[DFT (r2SCAN)] orthorhombic intermetallic Fe3Rh2Pt3 (Immm): bulk resistivity times mean free path along the axis where the product is largest = 17.4 ×10⁻¹⁶ Ω m², transport spin polarisation = 23 %
[DFT (r2SCAN)] Pr2Tl (Pmmn): percent change in lattice parameter a per 1% change in volume = 0.34, Δb/b (%) per 1% ΔV/V = 0.41, axial strain εc (%) at a volume strain of 1% = 0.25
[DFT (PBEsol)] tetragonal intermetallic CsNa2Au3 (P4/mmm): softest optical mode frequency at q = 0 (negative if unstable) = 34.56 cm^-1
[hybrid DFT (HSE06)] monoclinic CdICl (P2_1/m): calculated VBM–CBM gap = 3.45 eV
[DFT (r2SCAN)] tetragonal Ti2CoNiIr2Al2 (P-4m2): calculated VBM–CBM gap = 0.00 eV
[PET-OMAD-S+D3(BJ) (machine-learned potential)] metacinnabar (HgS), +1% equibiaxial strain in (001): softest optical mode frequency at q = 0 (negative if unstable) = 175.6 cm^-1
[r²SCAN+rVV10 with HSE06 band edges] monoclinic In2GaF5 (indium gallium fluoride) (C2/c), O_F center, Wyckoff 4e, x = 0, y = 0.84, z = 0.25: 0–0 transition energy for electron capture starting from charge state 0 = 2.08 eV, E_rel (e⁻ capture at q = 0) = 1.41 eV, mean energy of the phonons coupled to electron capture by a center of charge 0 = 31 meV, S (Huang–Rhys, lower bound) for e⁻ capture at q = 0 = 45.5, classical energy barrier to non-radiative electron capture by the defect in charge state 0 = 0.08 eV
[r²SCAN+rVV10] monoclinic Tl2ZrSeS2 (P2_1/m): formation energy relative to the convex hull = 0.0 meV/atom, E_coh = 4.40 eV/atom, volumetric mass density = 6.82 g/cm³, spin-orbit-corrected formation energy per atom = -1.098 eV/atom
[DFT (r2SCAN)] tetragonal intermetallic CaAuAl (P4/nmm): Ca-3d N(EF) per eV per Ca atom = 0.50, Au-5d N(EF) per eV per Au atom = 0.070, Al-3p N(EF) per eV per Al atom = 0.51
[r²SCAN+rVV10] Sn4P3H (R-3m): atomic volume = 20.0 Å3/atom
[hybrid DFT (HSE06)] rhombohedral Cd3ZnSeTe3 (R3m), -0.75% equibiaxial strain in (10-10): calculated direct band gap = 1.271 eV, E_strain = 0.813 meV/atom, average in-plane stress (tensile positive) = -0.542 GPa
[DFT (r2SCAN)] Ba3ZnIrO6 (C2/c): atomic volume = 15.5 Å3/atom
[r²SCAN+rVV10] tetragonal AgCuCdGeSe4 (I-4): formation energy relative to the convex hull = 13 meV/atom, E_coh = 3.31 eV/atom, volumetric mass density = 5.75 g/cm³
[GFN1-xTB (tight binding)] orthorhombic HfTi3O8 (hafnium titanium oxide) (Immm): calculated largest eigenvalue gap in the neighborhood of the Fermi level = 1.486 eV, calculated energy gap between occupied and unoccupied states = 1.486 eV
[PBEsol+DMFT] SrFeGe (P4/nmm) (remark: not the ground state): max. long-lived d moment (PM state) = 1.249 Bohr magnetons, largest equal-time local magnetic moment of any d shell = 2.060 Bohr magnetons, ratio of the quasiparticle effective mass to the band mass = 2.435
[DFT (r2SCAN)] Mg3AgIn (Pm-3m): dip position in the reflection spectrum = 630 nm, reflectance at the dip minimum = 78 %
[r²SCAN with HSE06 band edges] alpha-CaH2, Li_i center, in the growth limit that most favours this defect: midgap formation energy = 0.47 eV
[hybrid DFT (HSE06)] Sr2Nb2O7 (Cmc21), -4.5% biaxial strain in the (001) plane: calculated VBM–CBM gap = 4.58 eV; vs experiment: unstrained Sr2Nb2O7 (layered perovskite, Cmc21): band gap = 3.9 eV
[DFT (r2SCAN)] TiW (Fd-3m), dilute Pt solute (remark: it replaces W; with a chemical potential of -0.11 eV for the replaced atom): solution energy relative to the elemental solute = -1.86 eV
[r²SCAN+U] dolomite-type CaCo(CO3)2: average phonon frequency of the Ca atoms = 212 cm^-1, average phonon frequency of the Co atoms = 200 cm^-1, average phonon frequency of the C atoms = 1012 cm^-1, average phonon frequency of the O atoms = 520 cm^-1
[DFT (r2SCAN)] tetragonal Sr9CaSi6 (strontium calcium silicide) (I4/m): bulk resistivity times mean free path along the axis where the product is largest = 678 ×10⁻¹⁶ Ω m²
[MACE-MPA-0+D3(BJ) (machine-learned potential)] Cs2Cu2HfSe4 (P1): G_VRH = 10.19 GPa, Hill Young's modulus EH = 26.21 GPa, highest phonon frequency at q = 0 for the cell used in the calculation = 262.5 cm^-1, relative energy vs. the C222 ordering with 100% heteroatomic pairs = 97.31 meV/atom, polycrystalline Poisson's ratio ν (Hill average) = 0.286, longitudinal sound speed in the polycrystalline material = 2.447 km s⁻¹
[r²SCAN+rVV10] monoclinic Rb2VPoSe2 (C2/m): largest sphere-integrated spin magnetic moment = 0.53 Bohr magnetons
[DFT (r2SCAN)] monoclinic Y6GeSi2Se3 (C2/m): CIE L* = 65, colour parameter a* = 2, CIELAB b* (+ yellow, − blue) = 3, CIELAB chroma C* = 4